Simulation summary

Within PET-OMat-S (machine-learned potential), cubic Mn (Im3̄m, no. 229) (remark: not the ground state) is found to have a volume of the conventional unit cell of 22.61 Å³, a number of atoms in the cell of 2 and a volume per atom of 11.31 Å³. Within rVV10, ZrNBr (Pmmn) is found to have a volume of the conventional unit cell (6 atoms) of 130.7 Å³.